Simulation summary

ZrGeO4 in I41/a was studied in PBE0, where its net magnetization equals 0.00 μ_B/atom.
Within r²SCAN, CdPtPuO6 in P-31c is found to have a net magnetization of 0.00 μ_B/atom.
Within r²SCAN, BaNb2O6 in Pbam is found to have a second-order elastic constant C44 of 59.6 GPa, a second-order elastic constant C55 of 87.5 GPa and a second-order elastic constant C66 of 54.2 GPa.
Within r²SCAN, Ta2AuAl in Pmmm is found to have a V_zz(Ta) of 13.9 ×10²¹ V/m², a Ta NQCC (absolute value) of 1062 MHz, a frequency of the uppermost Ta NQR line of 228 MHz, a V_zz(Al) of -2.53 ×10²¹ V/m² and a quadrupole asymmetry parameter for aluminum of 0.21.
Within HSE06, Mg5PaN5 in C2/m is found to have a calculated smallest direct gap of 0.74 eV, a calculated band gap including spin-orbit coupling of 0.50 eV and a calculated direct gap E_g,dir with spin-orbit coupling included of 0.50 eV.
Li_{Sr} in Sr2Bi2O7 in Imma (site 4a at 0 0 0) was studied in r2SCAN with HSE06 band edges, where its zero-phonon energy for electron capture at a centre of charge 0 equals 0.96 eV, its lattice relaxation energy for electron capture by the 0 charge state equals 0.71 eV, its mean phonon energy ħω for electron capture at q = 0 equals 47 meV, its lower bound on the Huang–Rhys factor S for electron capture in charge state 0 equals 15.3 and its classical CC-diagram barrier to nonradiative electron trapping by a defect of charge 0 equals 0.02 eV.
Within r²SCAN, La2Cu3Zn5 in Ibam is found to have a V_zz(La) of 1.70 ×10²¹ V/m², a quadrupole asymmetry parameter for lanthanum of 0.48, a La NQCC (absolute value) of 8.45 MHz and a frequency of the uppermost La NQR line of 1.77 MHz.
Within HSE06, CaLaCoFeO6 in Pc is found to have a calculated smallest direct gap of 1.82 eV.